Computed values

compound, symmetry, system, method, "relative coherence contribution to the lattice thermal conductivity at 300 K (BTE, r2SCAN, one element's mass changed) [%]", r2SCAN BTE 4ph share of heat-carrying phonon scattering at T = 300 K with mass substitution on one element [%], "Λ50 at 300 K (phonon BTE, r2SCAN, mass of one element changed) [nm]", "a-axis lattice thermal conductivity κ_lat at 300 K with mass substitution on one element (r2SCAN, phonon BTE) [W/(m·K)]", phonon thermal conductivity along the b axis at T = 300 K from r²SCAN Boltzmann transport calculations with the mass of one atomic species modified [W/(m·K)], "lattice thermal conductivity along the c axis at 300 K (BTE, r2SCAN, one element's mass modified) [W/(m·K)]"
Mg4SSe3, "R3m, no. 160", "temperature: 300, mass of: Mg, mass: 67.0", "Boltzmann equation in r2SCAN, with Mg's mass set to 67", 1.45, 12.7, 77.5, 13.51, 13.51, 10.60
Be2STe, "I-42d, no. 122", "temperature: 300, grain: 20, mass of: S, mass: 127.6", "Boltzmann equation in r2SCAN, with S's mass set to 127.6", 0.96, 5.4, 133.6, 52.49, 52.49, 50.83